DFT results

When intermetallic CaNbVIr$_2$ in I-4m2, tetragonal is calculated with r²SCAN, the zz component of the Ca electric-field-gradient tensor in its principal axis system is 1.37 ×10²¹ V/m², the EFG asymmetry (Ca) is 0.00, the magnitude of C$_Q$(Ca) is 1.35 MHz, the max. NQR freq. (Ca) is 0.289 MHz, the zz component of the Nb electric-field-gradient tensor in its principal axis system is 10.7 ×10²¹ V/m² and the EFG asymmetry (Nb) is 0.00.
When potassium lead yttrium bromide (KPb$_2$YBr$_8$) in P2/m, monoclinic is calculated with r2SCAN+rVV10, the zz component of the K electric-field-gradient tensor in its principal axis system is 0.73 ×10²¹ V/m², the EFG asymmetry (K) is 0.51, the magnitude of C$_Q$(K) is 1.07 MHz, the max. NQR freq. (K) is 0.558 MHz, the zz component of the Pb electric-field-gradient tensor in its principal axis system is -7.96 ×10²¹ V/m² and the EFG asymmetry (Pb) is 0.48.
When Sc4CNS2 in P-3m1 is calculated with r²SCAN, the zz component of the S electric-field-gradient tensor in its principal axis system is 2.47 ×10²¹ V/m², the EFG asymmetry (S) is 0.00, the magnitude of C$_Q$(S) is 4.14 MHz and the max. NQR freq. (S) is 2.07 MHz.
When BaNiS2 in Cmcm is calculated with r²SCAN, the zz component of the Ba electric-field-gradient tensor in its principal axis system is -10.0 ×10²¹ V/m², the EFG asymmetry (Ba) is 0.70, the magnitude of C$_Q$(Ba) is 57.2 MHz, the max. NQR freq. (Ba) is 30.8 MHz, the zz component of the Ni electric-field-gradient tensor in its principal axis system is -14.8 ×10²¹ V/m² and the EFG asymmetry (Ni) is 0.23.
When calcium silver titanium sulfide (CaAg$_2$TiS$_4$) in I-42m, tetragonal is calculated with r²SCAN, the zz component of the Ag electric-field-gradient tensor in its principal axis system is 0.97 ×10²¹ V/m², the EFG asymmetry (Ag) is 0.00, the zz component of the Ca electric-field-gradient tensor in its principal axis system is 3.05 ×10²¹ V/m², the EFG asymmetry (Ca) is 0.00, the magnitude of C$_Q$(Ca) is 3.01 MHz and the max. NQR freq. (Ca) is 0.645 MHz.
We ran r2SCAN+U on chromium tantalum oxide (CrTaO$_4$) in P2/c, monoclinic and found that its zz component of the Cr electric-field-gradient tensor in its principal axis system is -0.31 ×10²¹ V/m², its EFG asymmetry (Cr) is 0.26, its magnitude of C$_Q$(Cr) is 1.12 MHz, its max. NQR freq. (Cr) is 0.566 MHz, its zz component of the Ta electric-field-gradient tensor in its principal axis system is 16.5 ×10²¹ V/m² and its EFG asymmetry (Ta) is 0.30.
When molybdenum manganese boride (Mo$_2$MnB$_2$) in Immm, orthorhombic is calculated with r²SCAN, the zz component of the Mo electric-field-gradient tensor in its principal axis system is 1.75 ×10²¹ V/m², the EFG asymmetry (Mo) is 0.60, the magnitude of C$_Q$(Mo) is 0.929 MHz, the max. NQR freq. (Mo) is 0.262 MHz, the zz component of the Mn electric-field-gradient tensor in its principal axis system is 0.38 ×10²¹ V/m² and the EFG asymmetry (Mn) is 0.94.
When intermetallic Nb$_2$RuIr in P4/mmm, tetragonal is calculated with r²SCAN, the zz component of the Nb electric-field-gradient tensor in its principal axis system is 1.36 ×10²¹ V/m², the EFG asymmetry (Nb) is 0.50, the magnitude of C$_Q$(Nb) is 10.5 MHz, the max. NQR freq. (Nb) is 1.72 MHz, the zz component of the Ru electric-field-gradient tensor in its principal axis system is 5.37 ×10²¹ V/m² and the EFG asymmetry (Ru) is 0.00.
We ran r²SCAN on intermetallic Rh$_2$CrAl in P4/mmm, tetragonal and found that its zz component of the Rh electric-field-gradient tensor in its principal axis system is -1.37 ×10²¹ V/m², its EFG asymmetry (Rh) is 0.66, its zz component of the Cr electric-field-gradient tensor in its principal axis system is 0.28 ×10²¹ V/m², its EFG asymmetry (Cr) is 0.00, its magnitude of C$_Q$(Cr) is 1.03 MHz and its max. NQR freq. (Cr) is 0.516 MHz.
We ran r²SCAN on intermetallic Pa$_3$Ru$_2$RhGa$_3$ in P-62m, hexagonal and found that its zz component of the Ru electric-field-gradient tensor in its principal axis system is 16.2 ×10²¹ V/m², its EFG asymmetry (Ru) is 0.00, its magnitude of C$_Q$(Ru) is 180 MHz, its max. NQR freq. (Ru) is 54.1 MHz, its zz component of the Rh electric-field-gradient tensor in its principal axis system is -0.69 ×10²¹ V/m² and its EFG asymmetry (Rh) is 0.00.
When CuSb$_2$F$_8$ in C2/m, monoclinic is calculated with r2SCAN+U+rVV10, the zz component of the Cu electric-field-gradient tensor in its principal axis system is 21.2 ×10²¹ V/m², the EFG asymmetry (Cu) is 0.29, the magnitude of C$_Q$(Cu) is 113 MHz, the max. NQR freq. (Cu) is 57.1 MHz, the zz component of the Sb electric-field-gradient tensor in its principal axis system is -27.3 ×10²¹ V/m² and the EFG asymmetry (Sb) is 0.70.
When MgSb$_4$Se$_7$ in C2/m, monoclinic is calculated with r2SCAN+rVV10, the zz component of the Mg electric-field-gradient tensor in its principal axis system is -1.15 ×10²¹ V/m², the EFG asymmetry (Mg) is 0.07, the magnitude of C$_Q$(Mg) is 5.55 MHz and the max. NQR freq. (Mg) is 1.66 MHz.
When Ca3Ni6Cu2Al in R-3m is calculated with r²SCAN, the zz component of the Ni electric-field-gradient tensor in its principal axis system is -3.46 ×10²¹ V/m², the EFG asymmetry (Ni) is 0.26, the magnitude of C$_Q$(Ni) is 13.6 MHz, the max. NQR freq. (Ni) is 6.85 MHz, the zz component of the Cu electric-field-gradient tensor in its principal axis system is -5.41 ×10²¹ V/m² and the EFG asymmetry (Cu) is 0.00.
When intermetallic Zr$_4$CoAu in P4/mcc, tetragonal is calculated with r²SCAN, the zz component of the Zr electric-field-gradient tensor in its principal axis system is 7.83 ×10²¹ V/m², the EFG asymmetry (Zr) is 0.44, the magnitude of C$_Q$(Zr) is 33.3 MHz, the max. NQR freq. (Zr) is 9.65 MHz, the zz component of the Co electric-field-gradient tensor in its principal axis system is -0.53 ×10²¹ V/m² and the EFG asymmetry (Co) is 0.00.
When intermetallic Mg$_2$AgGaAl in P2$_1$/m, monoclinic is calculated with r²SCAN, the zz component of the Al electric-field-gradient tensor in its principal axis system is -0.94 ×10²¹ V/m², the EFG asymmetry (Al) is 0.13, the magnitude of C$_Q$(Al) is 3.32 MHz and the max. NQR freq. (Al) is 0.993 MHz.
When MgRb$_2$SiS$_4$ in Fddd, orthorhombic is calculated with r2SCAN+rVV10, the zz component of the Rb electric-field-gradient tensor in its principal axis system is 5.12 ×10²¹ V/m², the EFG asymmetry (Rb) is 0.55, the magnitude of C$_Q$(Rb) is 16.5 MHz, the max. NQR freq. (Rb) is 8.67 MHz, the zz component of the Mg electric-field-gradient tensor in its principal axis system is -0.95 ×10²¹ V/m² and the EFG asymmetry (Mg) is 0.40.
When BaFeC in P4/nmm is calculated with r2SCAN+rVV10, the zz component of the Ba electric-field-gradient tensor in its principal axis system is -21.7 ×10²¹ V/m², the EFG asymmetry (Ba) is 0.00, the magnitude of C$_Q$(Ba) is 124 MHz, the max. NQR freq. (Ba) is 61.8 MHz, the zz component of the Fe electric-field-gradient tensor in its principal axis system is 5.80 ×10²¹ V/m² and the EFG asymmetry (Fe) is 0.00.
When ScFe5Ga7 in Imm2 is calculated with r²SCAN, the zz component of the Sc electric-field-gradient tensor in its principal axis system is 1.46 ×10²¹ V/m², the EFG asymmetry (Sc) is 0.43, the magnitude of C$_Q$(Sc) is 7.77 MHz and the max. NQR freq. (Sc) is 1.63 MHz.
When intermetallic TiPd$_4$Zn$_3$ in Pmma, orthorhombic is calculated with r²SCAN, the zz component of the Ti electric-field-gradient tensor in its principal axis system is -1.43 ×10²¹ V/m², the EFG asymmetry (Ti) is 0.76, the magnitude of C$_Q$(Ti) is 8.51 MHz and the max. NQR freq. (Ti) is 1.71 MHz.
We ran r2SCAN+rVV10 on K2NaSbSe4 in I-42m and found that its zz component of the Se electric-field-gradient tensor in its principal axis system is 46.9 ×10²¹ V/m² and its EFG asymmetry (Se) is 0.00.
When intermetallic Y$_3$MgAu$_3$In$_2$ in Amm2, orthorhombic is calculated with r²SCAN, the zz component of the Mg electric-field-gradient tensor in its principal axis system is 0.18 ×10²¹ V/m², the magnitude of C$_Q$(Mg) is 0.847 MHz, the max. NQR freq. (Mg) is 0.254 MHz, the zz component of the In electric-field-gradient tensor in its principal axis system is -8.01 ×10²¹ V/m² and the EFG asymmetry (In) is 0.26.
When intermetallic Nb$_3$Fe$_8$In in P3m1, trigonal is calculated with r²SCAN, the zz component of the In electric-field-gradient tensor in its principal axis system is 1.52 ×10²¹ V/m², the EFG asymmetry (In) is 0.00, the magnitude of C$_Q$(In) is 28.4 MHz and the max. NQR freq. (In) is 4.74 MHz.
We ran r2SCAN+U on Ti2VO3(PO4) in P1 and found that its zz component of the V electric-field-gradient tensor in its principal axis system is -3.87 ×10²¹ V/m², its EFG asymmetry (V) is 0.69, its magnitude of C$_Q$(V) is 4.87 MHz, its max. NQR freq. (V) is 0.991 MHz, its zz component of the P electric-field-gradient tensor in its principal axis system is 2.03 ×10²¹ V/m² and its EFG asymmetry (P) is 0.87.
When CsGd2CuSe3S in Cmcm is calculated with r2SCAN+rVV10, the zz component of the Cs electric-field-gradient tensor in its principal axis system is -4.57 ×10²¹ V/m², the EFG asymmetry (Cs) is 0.81, the magnitude of C$_Q$(Cs) is 0.379 MHz, the max. NQR freq. (Cs) is 0.075 MHz, the zz component of the Gd electric-field-gradient tensor in its principal axis system is 2.00 ×10²¹ V/m² and the EFG asymmetry (Gd) is 0.65.
When sodium neodymium osmium oxide (NaNd$_2$OsO$_6$) in P2$_1$/c, monoclinic is calculated with r²SCAN, the zz component of the Na electric-field-gradient tensor in its principal axis system is 0.57 ×10²¹ V/m², the EFG asymmetry (Na) is 0.61, the magnitude of C$_Q$(Na) is 1.44 MHz and the max. NQR freq. (Na) is 0.763 MHz.
When (NH3)2·H2O in P21/c is calculated with r2SCAN+rVV10, the zz component of the O electric-field-gradient tensor in its principal axis system is -10.7 ×10²¹ V/m², the EFG asymmetry (O) is 0.96, the magnitude of C$_Q$(O) is 6.61 MHz and the max. NQR freq. (O) is 1.76 MHz.
We ran r²SCAN on intermetallic Y$_3$Ag$_4$Zn$_2$ in C2/m, monoclinic and found that its zz component of the Zn electric-field-gradient tensor in its principal axis system is 8.34 ×10²¹ V/m², its EFG asymmetry (Zn) is 0.10, its magnitude of C$_Q$(Zn) is 24.6 MHz and its max. NQR freq. (Zn) is 7.37 MHz.
We ran r²SCAN on ilmenite BiAgO$_3$ and found that its zz component of the O electric-field-gradient tensor in its principal axis system is -9.99 ×10²¹ V/m², its EFG asymmetry (O) is 0.75, its magnitude of C$_Q$(O) is 6.19 MHz and its max. NQR freq. (O) is 1.71 MHz.
When LaAg2Zn3 in P6/mmm is calculated with r²SCAN, the zz component of the Zn electric-field-gradient tensor in its principal axis system is -2.94 ×10²¹ V/m², the EFG asymmetry (Zn) is 0.21, the magnitude of C$_Q$(Zn) is 8.68 MHz and the max. NQR freq. (Zn) is 2.58 MHz.
We ran r²SCAN on intermetallic Zr$_2$TaMo$_3$ in R-3m, rhombohedral and found that its zz component of the Zr electric-field-gradient tensor in its principal axis system is 0.88 ×10²¹ V/m², its EFG asymmetry (Zr) is 0.00, its magnitude of C$_Q$(Zr) is 3.73 MHz, its max. NQR freq. (Zr) is 1.12 MHz, its zz component of the Ta electric-field-gradient tensor in its principal axis system is -5.81 ×10²¹ V/m² and its EFG asymmetry (Ta) is 0.00.
When intermetallic V$_2$NiRh$_9$ in P4/mmm, tetragonal is calculated with r²SCAN, the zz component of the V electric-field-gradient tensor in its principal axis system is -0.25 ×10²¹ V/m², the EFG asymmetry (V) is 0.05, the magnitude of C$_Q$(V) is 0.314 MHz, the max. NQR freq. (V) is 0.067 MHz, the zz component of the Ni electric-field-gradient tensor in its principal axis system is -2.03 ×10²¹ V/m² and the EFG asymmetry (Ni) is 0.26.
When intermetallic Hf$_2$GaAl$_3$ in R-3m, rhombohedral is calculated with r²SCAN, the zz component of the Hf electric-field-gradient tensor in its principal axis system is -1.34 ×10²¹ V/m², the EFG asymmetry (Hf) is 0.00, the magnitude of C$_Q$(Hf) is 110 MHz, the max. NQR freq. (Hf) is 23.5 MHz, the zz component of the Ga electric-field-gradient tensor in its principal axis system is 0.88 ×10²¹ V/m² and the EFG asymmetry (Ga) is 0.00.